First-principles data

At the r2SCAN level, LuY2CuO6 [P2/c, no. 13] shows a net magnetic moment of 0.0 μB/atom.
At the r²SCAN+rVV10 level, Cs2Er2NpSe6 [C2/m, no. 12] (remark: 4f levels left out) shows an energy above hull of 0.0 meV/atom, a density of 5.84 g/cm³ and a net moment without 4f moments of 0.00 μB per formula unit.
At the r2SCAN level, Ba2Pd2Al [C2/c] shows a mean Bader charge (Ba) of 1.13 e, a mean Bader charge (Pd) of -1.50 e and a mean Bader charge (Al) of 0.75 e.
At the r²SCAN+rVV10 level, YPO4(100) deposited on GdVO4(100) shows a work of separation of 1.81 J/m², a shortest distance across of 2.24 Å and an interface dipole of 0.129 eV.
According to r2SCAN, Ca11Fe2N10 [Cm, no. 8] has a density of 2.87 g/cm³, an energy above competing phases of 39 meV/atom and a cohesive energy of 4.38 eV/atom.
At the r2SCAN level, PtAu2Sn8 [C2/m] shows a colour CIELAB (L*) of 90, a colour CIELAB (a*) of 1, a colour CIELAB (b*) of 0.00 and a colour CIELAB (C*) of 1.
At the HSE06+SOC level, AgTaS3 [Cmcm] shows a undoped Seebeck coefficient (c, 300 K) of 279 μV/K, a undoped Seebeck coefficient (c, 600 K) of 182 μV/K and a undoped Seebeck coefficient (c, 900 K) of 152 μV/K.
At the WC level, Sr2AsBr [R-3m, no. 166] shows a hole mass (harmonic mean over directions) of 0.541 m_e, a shear modulus (Hill average) of 19.97 GPa, a Young's modulus (Hill average) of 49.72 GPa, an elastic constant C11 of 65.30 GPa and an elastic constant C12 of 19.27 GPa.
According to r2SCAN, Sc11Co4Ga9 [Cmmm, no. 65] has a largest spin moment within a sphere of 0.79 μB and a best other order less best altermagnet of -3.1 meV per magnetic atom.
At the r2SCAN level, the (102) surface of CeHf3O8 [P-1, no. 2] (CeHfO6-terminated, with 2 Hf beneath, from the bulk band edges) shows a surface electron affinity of 3.8 eV.
According to r2SCAN, EuCoOS [P63mc, no. 186] (at 300 K) has a median free path (heat carriers) of 43 nm, a median speed (heat carriers) of 2.2 km/s and a median lifetime (heat carriers) of 17 ps.
At the r²SCAN+SOC level, CB electrons in LaCuMg2S4 [Cmcm, no. 63] shows a Seebeck coefficient at 900 K (doping 1e+18 per cm³) of -559 μV/K, a Seebeck coefficient at 900 K (doping 1e+19 per cm³) of -362 μV/K, a Seebeck coefficient at 900 K (doping 1e+20 per cm³) of -178 μV/K and a Seebeck coefficient at 900 K (doping 1e+21 per cm³) of -57 μV/K.
According to r²SCAN+U, Pr4V5Si4O22 [P-1] has a mean electron effective mass of 1.70 m_e.
According to r2SCAN, KCuPdO2 [Imma, no. 74] has a mean electron effective mass of 2.10 m_e.
At the PBEsol level, SnCd2Te3 [Pmn21, no. 31] shows a lowest optical phonon at the zone centre (negative if imaginary) of 10.61 cm⁻¹.
At the r2SCAN level, VPdPt2 [I4/mmm] shows a volume of 15 Å³/atom.